Simulation summary

Q: What does SOGGA11 give for vacancy-ordered double perovskite Rb2PtBr6 (Fm-3m)?
A: The unit-cell volume is 1575 Å³ and the number of formula units Z is 4.

Q: What does DFT (PBE) give for Cr3CuN (Pm-3m, no. 221)?
A: The unit-cell volume is 54.17 Å³ and the number of formula units Z is 1.

Task: estimate the DFT (PBEsol) result for W2Rh2C (R-3m, no. 166).
Answer: unit-cell volume (hexagonal axes) 192.6 Å³ and number of atoms in the cell 15

Q: What does r2SCAN+rVV10 give for InSbTe3 (P2_1/m, no. 11)?
A: The unit-cell volume (Z = 2) is 321.8 Å³.

Task: estimate the PW91 result for hexagonal LaCl3 (P6_3/m, no. 176).
Answer: unit-cell volume 212.9 Å³ and number of atoms in the cell 8

Task: estimate the EAM (force field) result for Co6Pd2FeNi (Amm2, no. 38).
Answer: unit-cell volume 239.8 Å³, number of atoms in the cell 20 and volume per atom 11.99 Å³

Task: estimate the r2SCAN meta-GGA result for SrGeTeO6 (P312, no. 149).
Answer: unit-cell volume (Z = 1) 121.7 Å³

Task: estimate the r2SCAN+rVV10 result for Sr10(AsO4)6(O2) (P-6).
Answer: unit-cell volume (42 atoms) 640.9 Å³ and volume per atom 15.26 Å³

Q: What does r2SCAN meta-GGA give for Hf5NiSb2 (I4/mcm, no. 140)?
A: The unit-cell volume is 648.6 Å³ and the number of formula units Z is 4.

Task: estimate the r2SCAN+U result for M-type hexaferrite BaFe12O19.
Answer: unit-cell volume (Z = 2) 702.1 Å³

Q: What does DFT-LDA give for Na2SrPbI6 (R3)?
A: The unit-cell volume (hexagonal axes) is 1148 Å³ and the number of formula units Z is 3.

Q: What does DFT (PBEsol) give for HfSn2GeO8 (Immm, no. 71)?
A: The unit-cell volume (24 atoms) is 278.6 Å³.

Task: estimate the PET-MAD-S 1.6 (machine-learned potential) result for CuSn2 (Fm-3m).
Answer: unit-cell volume 269.5 Å³, number of formula units Z 4 and volume per atom 22.46 Å³

Q: What does MEAM (force field) give for MoPt2-type VPt2 (Immm)?
A: The unit-cell volume is 86.30 Å³, the number of atoms in the cell is 6 and the volume per atom is 14.38 Å³.

Q: What does r2SCAN meta-GGA give for Ba2Ta2O7 (C2/m, no. 12)?
A: The unit-cell volume is 450.3 Å³ and the number of atoms in the cell is 22.

Q: What does HSE06 hybrid DFT give for LiPO3 (P2_12_12_1, no. 19)?
A: The unit-cell volume is 255.4 Å³ and the number of formula units Z is 4.

Task: estimate the r2SCAN meta-GGA result for CoPtIr2Ge2Si6 (Pm, no. 6).
Answer: unit-cell volume (Z = 1) 182.6 Å³ and volume per atom 15.22 Å³

Q: What does DFT (PBEsol) give for Co2OTe (P3m1, no. 156)?
A: The unit-cell volume (4 atoms) is 58.68 Å³.

Task: estimate the r2SCAN+rVV10 result for Y2PTe (R-3m, no. 166).
Answer: unit-cell volume (hexagonal axes, Z = 3) 308.0 Å³

Q: What does DFT (PBEsol) give for Lu2S2Te (Immm, no. 71)?
A: The unit-cell volume is 271.8 Å³, the number of atoms in the cell is 10 and the volume per atom is 27.18 Å³.

Q: What does PET-OMat-S (machine-learned potential) give for NaSr2AcTe2Se2 (P2/m, no. 10)?
A: The unit-cell volume is 273.5 Å³ and the number of atoms in the cell is 8.

Q: What does DFT-LDA give for CsNaF2 (R-3m)?
A: The unit-cell volume (hexagonal axes) is 209.2 Å³ and the number of formula units Z is 3.

Task: estimate the PET-OMat-S (machine-learned potential) result for Mn4CuTe8 (F-43m, no. 216).
Answer: unit-cell volume 1379 Å³ and number of formula units Z 4

Task: estimate the DFT (PBEsol) result for TiNb2Al9 (Fmmm, no. 69).
Answer: unit-cell volume 750.7 Å³ and number of formula units Z 4